Simulation summary

Sr-Mg-Pd-Zn compound SrMgPdZn (space group R3m) by r2SCAN meta-GGA -> unit cell volume (hexagonal axes, 12 atoms) 294.1 Å³
Ag$_2$GeSSe$_2$ (space group Cmc2$_1$) by r2SCAN meta-GGA -> conventional cell volume 585.9 Å³, number of formula units Z 4
Au-In compound AuIn$_4$ (space group Ccce) by DFT (PBEsol) -> volume of the conventional unit cell (20 atoms) 479.9 Å³
SnVS$_2$Se$_2$ (space group C2/m) by PBE+D3(BJ) -> unit cell volume (12 atoms) 255.4 Å³
SiC$_2$N$_4$ (space group Pn$\bar{3}$m) by HSE06 hybrid DFT -> cell volume (14 atoms) 292.2 Å³
HfNi$_2$Ge (hafnium nickel germanide) (space group P6$_3$/mmc) by MACE-MPA-0 (machine-learned potential) -> unit cell volume 114.0 Å³, number of formula units Z 2
Na$_3$PS$_2$Se$_2$ (space group Fmm2) by r2SCAN meta-GGA -> unit cell volume (Z = 4) 735.5 Å³
Zn$_2$NCl (space group Pna2$_1$) by r2SCAN meta-GGA -> volume of the conventional unit cell 269.8 Å³, number of formula units Z 4
Cu$_2$GaAlSe$_4$ (copper gallium aluminum selenide) (space group P222$_1$) by r2SCAN meta-GGA -> unit cell volume 347.4 Å³, number of atoms in the cell 16, volume per atom 21.71 Å³
Li$_2$ZnIn$_2$O$_5$ (lithium zinc indium oxide) (space group Cm) by r2SCAN meta-GGA -> unit cell volume (20 atoms) 211.6 Å³
Fe-Co-Al compound FeCo$_2$Al$_3$ (space group P4/mmm) by r2SCAN meta-GGA -> volume of the conventional unit cell 68.14 Å³, number of atoms in the cell 6, volume per atom 11.36 Å³
W (space group Im$\bar{3}$m) by AM05 -> volume of the unit cell 31.43 Å³, number of atoms in the cell 2